Calculated properties

Calculations on a-AlNbOx (Al:Nb = 84:16) with r2SCAN+rVV10 (remark: a learned potential made the glass) yield a mean Born charge (Al) of 2.93 e, a mean Born charge (Nb) of 5.08 e and a mean Born charge (O) of -1.98 e.
With r²SCAN, we obtain for tetragonal Mn₂La₃N₆ [I4/mmm] an electrons per atom (filled shells, N 2p) of 4.0 and a band centre from the Fermi level (filled shells, N 2p) of -2.71 eV.